{"formula": "RuIrGeSi", "sg": "P4mm", "xc": "PBEsol", "ρ × λ (directional average) [10⁻¹⁶ Ω m²]": 10.07, "ρ0λ within the basal plane [10⁻¹⁶ Ω m²]": 10.16, "(ρλ)_c [10⁻¹⁶ Ω m²]": 9.883, "isotropic Poisson ratio (VRH)": 0.381, "longitudinal wave speed cL in a polycrystal [km s⁻¹]": 5.158, "polycrystalline transverse sound velocity [km s⁻¹]": 2.265}
{"formula": "GaAgY", "sg": "P-6m2", "xc": "PBEsol", "ρ × λ (directional average) [10⁻¹⁶ Ω m²]": 20.82, "ρ0λ within the basal plane [10⁻¹⁶ Ω m²]": 25.14, "(ρλ)_c [10⁻¹⁶ Ω m²]": 15.50, "isotropic Poisson ratio (VRH)": 0.278, "longitudinal wave speed cL in a polycrystal [km s⁻¹]": 4.472, "polycrystalline transverse sound velocity [km s⁻¹]": 2.480}
{"formula": "PdRuGe2", "sg": "P4/mmm", "xc": "PBEsol", "ρ × λ (directional average) [10⁻¹⁶ Ω m²]": 10.59, "ρ0λ within the basal plane [10⁻¹⁶ Ω m²]": 10.81, "(ρλ)_c [10⁻¹⁶ Ω m²]": 10.18, "isotropic Poisson ratio (VRH)": 0.393, "longitudinal wave speed cL in a polycrystal [km s⁻¹]": 4.845, "polycrystalline transverse sound velocity [km s⁻¹]": 2.036}